| formula | space group | theory | result |
|---|---|---|---|
| AuSi4Sb2 | C2/m | HSE06 hybrid DFT | cell volume V (14 atoms) 300.3 Å³; volume per atom 21.45 Å³ |
| MnAuSn | F-43m, cubic | r2SCAN meta-GGA | cell volume V (12 atoms) 255.4 Å³ |
| Heusler Ni2NbGa | Fm-3m | vdW-DF-cx | cell volume V (Z = 4) 208.0 Å³ |
| Ag2Pd3S4 | P21/c, monoclinic | r2SCAN meta-GGA | cell volume V 329.6 Å³; number of formula units Z 2; volume per atom 18.31 Å³ |
| BaAu2SiS3Se | P1, triclinic | DFT (PBEsol) | cell volume V 193.9 Å³; number of atoms in the cell 8; volume per atom 24.23 Å³ |
| ordered SrGaAlTe0.5S3.5 | Cm, monoclinic | DFT (PBEsol) | cell volume V (28 atoms) 669.8 Å³ |
| Ca2Rh6B | Fm-3m | PET-OMAD-S (machine-learned potential) | cell volume V 524.2 Å³; number of atoms in the cell 36 |
| LaPt2B2C | I4/mmm, tetragonal | MACE-MPA-0 (machine-learned potential) | cell volume V (Z = 2) 164.9 Å³ |
| C11H8Br2 | P21, monoclinic | r2SCAN+rVV10 | cell volume V 496.9 Å³; number of atoms in the cell 42 |
| antifluorite Rb2S | - | DFT (PBEsol) | cell volume V 452.2 Å³; number of atoms in the cell 12 |
| NiAuAl2 | P4/mmm, tetragonal | r2SCAN meta-GGA | cell volume V (Z = 1) 55.32 Å³; volume per atom 13.83 Å³ |
| Nb2ReZn | P4/mmm, tetragonal | HSEsol | cell volume V 63.17 Å³; number of formula units Z 1 |
| brucite Mg(OH)2 | P-3m1, trigonal | HSE06+D3 | cell volume V (5 atoms) 38.60 Å³; volume per atom 7.720 Å³ |
| Mg2SnGe2O8 | C2/m, monoclinic | SevenNet-l3i5 (machine-learned potential) | cell volume V (26 atoms) 294.7 Å³ |
| Ga33O47 | Pm, monoclinic | r2SCAN meta-GGA | cell volume V (Z = 1) 870.4 Å³; volume per atom 10.88 Å³ |
| Y3Zn2Ga | P-3m1, trigonal | DFT (PBEsol) | cell volume V (Z = 1) 131.4 Å³ |
| AgPd2Zn | Fm-3m, cubic | SCAN | cell volume V 239.5 Å³; number of atoms in the cell 16 |
| La3Hf4N3 | P21/c, monoclinic | r2SCAN meta-GGA | cell volume V 1551 Å³; number of formula units Z 8; volume per atom 19.39 Å³ |
| MgAu2Ga | Fm-3m, cubic | HSE06 hybrid DFT | cell volume V 274.2 Å³; number of atoms in the cell 16 |
| Ca2CdSbBr3 | P4/mmm | r2SCAN meta-GGA | cell volume V (Z = 1) 222.2 Å³ |
| NaBeAs | F-43m | PET-MAD-S 1.6 (machine-learned potential) | cell volume V 197.0 Å³; number of atoms in the cell 12 |
| ZrPdPt4 | Cmcm, orthorhombic | r2SCAN meta-GGA | cell volume V 381.8 Å³; number of atoms in the cell 24 |
| Sr2Pt3 | Cmce | r2SCAN meta-GGA | cell volume V 463.6 Å³; number of formula units Z 4; volume per atom 23.18 Å³ |
| InAl3N4 | Pmm2, orthorhombic | rev-vdW-DF2 | cell volume V 93.52 Å³; number of formula units Z 1; volume per atom 11.69 Å³ |
| Sr4CaTe5 | I4/mmm, tetragonal | r2SCAN+rVV10 | cell volume V 721.8 Å³; number of formula units Z 2; volume per atom 36.09 Å³ |
| Na5PrW4O16 | P2/m, monoclinic | r2SCAN meta-GGA | cell volume V 373.1 Å³; number of atoms in the cell 26 |
| MgCN2 | R-3m, rhombohedral | HSE06 hybrid DFT | cell volume V (hexagonal axes) 130.6 Å³; number of formula units Z 3 |
| ZnBe3Te4 | I-42m, tetragonal | r2SCAN+rVV10 | cell volume V 381.4 Å³; number of formula units Z 2; volume per atom 23.84 Å³ |
| MoNi8 | I4/mmm | r2SCAN+rVV10 | cell volume V (18 atoms) 194.8 Å³ |
| HgTe2 | Pnnm, orthorhombic | r2SCAN+rVV10 | cell volume V (6 atoms) 196.1 Å³ |
| Ba2CaSeO6 | Fm-3m | r2SCAN meta-GGA | cell volume V 552.0 Å³; number of atoms in the cell 40 |
| ordered Ge0.4Si0.6 | C2/m, monoclinic | PET-OMat-S (machine-learned potential) | cell volume V 432.0 Å³; number of atoms in the cell 20; volume per atom 21.60 Å³ |